DFT results

r2SCAN gives BiScPo3 (space group C2/m, #12) a volume of the unit cell of 725.4 Å³ and a number of formula units Z of 4.
revTPSS predicts that AlIn3P3Sb (space group Pmm2, #25) has a unit cell volume (8 atoms) of 212.7 Å³ and a volume per atom of 26.59 Å³.
PBEsol gives the Al-Sn compound Al7Sn3 (space group C2/m, #12) a unit cell volume (20 atoms) of 392.3 Å³.
PBE gives YPdPb (space group F-43m) a unit cell volume of 306.5 Å³ and a number of atoms in the cell of 12.